First-principles data

## ordered Cd₀.₅Zn₀.₅Se₀.₂₅S₀.₂₅Te₀.₅ in No. 156
PET-OMAD-S (machine-learned potential) results
volume of the unit cell (8 atoms): 217.3 Å³

## RbFePBr in Cc
DFT (PBEsol) results
remark: doubtful
volume of the unit cell (16 atoms): 423.8 Å³
volume per atom: 26.48 Å³

## VNb₂CN₂ in No. 107
DFT (PBE) results
volume of the unit cell: 124.9 Å³
number of atoms in the cell: 12

## BiZn₈Co₁₅S₃₂ in No. 166
r2SCAN meta-GGA results
volume of the unit cell (hexagonal axes, 168 atoms): 2720 Å³

## HgCdGeS4 in I-4
r2SCAN+rVV10 results
volume of the unit cell (14 atoms): 326.5 Å³
volume per atom: 23.32 Å³

## GeCdZn2O4 in Pm
optB88-vdW results
volume of the unit cell: 105.7 Å³
number of atoms in the cell: 8
volume per atom: 13.21 Å³

## Sn₂PbSi₅ in No. 8
GFN1-xTB (tight binding) results
volume of the unit cell: 412.0 Å³
number of formula units Z: 2

## Ca₈Rh₃Ag₂ in No. 65
r2SCAN meta-GGA results
volume of the unit cell (Z = 2): 706.7 Å³
volume per atom: 27.18 Å³

## NaO₄Cl in No. 121
DFT-LDA results
volume of the unit cell (12 atoms): 144.4 Å³

## ZrTiCu4 in P4/mmm
r2SCAN meta-GGA results
volume of the unit cell: 85.32 Å³
number of atoms in the cell: 6

## Na2PbF4 in Fd-3m
r2SCAN meta-GGA results
volume of the unit cell (Z = 8): 905.0 Å³
volume per atom: 16.16 Å³

## GaAlSbBi in No. 25
DFT (PBE) results
volume of the unit cell (4 atoms): 127.0 Å³
volume per atom: 31.76 Å³

## AuPN₂ in No. 43
r2SCAN meta-GGA results
volume of the unit cell: 361.3 Å³
number of formula units Z: 8

## NiC2N2SeS in Cm
r2SCAN+rVV10 results
volume of the unit cell: 230.5 Å³
number of atoms in the cell: 14

## ZrTaV4 in I212121
r2SCAN meta-GGA results
volume of the unit cell: 753.1 Å³
number of atoms in the cell: 48
volume per atom: 15.69 Å³

## Ba4Hf3ZrS12 in P-1
DFT (PBEsol) results
volume of the unit cell: 478.4 Å³
number of formula units Z: 1
volume per atom: 23.92 Å³